{"compound": "Ru2RhAl intermetallic", "space_group": "P4/mmm", "method": "r²SCAN", "volume of the conventional unit cell (Z = 1) [Å³]": 54.86}
{"compound": "Ruddlesden–Popper Sr4V3O10", "method": "PBE", "volume of the conventional unit cell (34 atoms) [Å³]": 418.4}
{"compound": "scandium selenide ScSe", "space_group": "P-6m2", "method": "optB88-vdW", "volume of the conventional unit cell (2 atoms) [Å³]": 41.71}
{"compound": "V3GeN", "space_group": "Cmcm", "method": "PBEsol", "volume of the conventional unit cell [Å³]": 230.6, "number of atoms in the cell": 20}
{"compound": "La2I5Br", "space_group": "Pm", "method": "r2SCAN+rVV10", "volume of the conventional unit cell [Å³]": 304.2, "number of atoms in the cell": 8}
{"compound": "CoPd3Al6 intermetallic", "space_group": "P3m1", "method": "r²SCAN", "volume of the conventional unit cell [Å³]": 152.5, "number of atoms in the cell": 10}
{"compound": "CoAgAl6 intermetallic", "space_group": "P-6m2", "method": "MACE-MPA-0 (machine-learned potential)", "volume of the conventional unit cell (Z = 1) [Å³]": 126.9}
{"compound": "Y8BTe4Se3", "space_group": "R-3m", "method": "r2SCAN+rVV10", "volume of the conventional unit cell (hexagonal axes) [Å³]": 1242, "number of formula units Z": 3}
{"compound": "SrLaFeSnO6", "space_group": "Pc", "method": "PET-OMat-S (machine-learned potential)", "remark": "not the ground state", "volume of the conventional unit cell [Å³]": 263.6, "number of atoms in the cell": 20, "volume per atom [Å³]": 13.18}
{"compound": "TiMo", "space_group": "Cmme", "method": "PBEsol", "volume of the conventional unit cell (8 atoms) [Å³]": 126.2, "volume per atom [Å³]": 15.78}
{"compound": "GeNb3Se6", "space_group": "P63/mcm", "method": "r²SCAN", "volume of the conventional unit cell [Å³]": 448.8, "number of atoms in the cell": 20}
{"compound": "BiSbCl8", "space_group": "P21/c", "method": "rev-vdW-DF2", "volume of the conventional unit cell (40 atoms) [Å³]": 1186}